First-principles data

According to PBEsol, CuAu-type copper indium diselenide has a min. optical phonon freq. at Γ (imag. as negative) of 49.94 cm-1, an average lattice thermal conductivity at 300 K of 8.545 W/mK, a phonon thermal conductivity κ$_{ph}$ in the plane normal to c at 300 K of 8.970 W/mK, a lattice thermal conductivity κ$_{L}$ along c at 300 K of 7.694 W/mK and an average lattice thermal conductivity of the isotopically pure crystal at 300 K of 8.630 W/mK. Experiment gives CuInSe2 (I-42d) a thermal conductivity of 0.086 W/(cm K) (273 K). Experiment gives CuInSe2 (chalcopyrite, I-42d) a thermal conductivity of 3.7 W/(m K) (300 K) and a thermal conductivity of 0.086 W/(cm K). At the rVV10 level, trigonal HgB$_{2}$C$_{8}$N$_{8}$ (No. 164) (ε$_{biax}$ = -3% in the (0001) plane) shows a min. optical phonon freq. at Γ (imag. as negative) of -47.46 cm-1. According to PET-OMat-S (machine-learned potential), orthorhombic TaW$_{3}$Mo$_{4}$ intermetallic (No. 47) (ε$_{biax}$ = -0.75% in the (100) plane) has a min. optical phonon freq. at Γ (imag. as negative) of 99.28 cm-1. At the EAM (force field) level, triclinic PdCu$_{4}$Ni$_{2}$ intermetallic (No. 2) shows a min. optical phonon freq. at Γ (imag. as negative) of 124.4 cm-1. According to LDA, orthorhombic Rb$_{2}$AgBi intermetallic (No. 63) has a min. optical phonon freq. at Γ (imag. as negative) of 22.69 cm-1. At the MACE-MPA-0 (machine-learned potential) level, cubic TaNiCuAl intermetallic (No. 216) shows a min. optical phonon freq. at Γ (imag. as negative) of 130.2 cm-1. At the PBEsol level, monoclinic In$_{3}$GaAs$_{3}$Sb (No. 6) (under uniaxial strain of +1.5% in the [001] direction, other dimensions fixed) shows a min. optical phonon freq. at Γ (imag. as negative) of 32.32 cm-1. According to PBEsol, rhombohedral sodium rhodium sulfide (NaRhS$_{2}$) (No. 166) has a min. optical phonon freq. at Γ (imag. as negative) of -88.21 cm-1.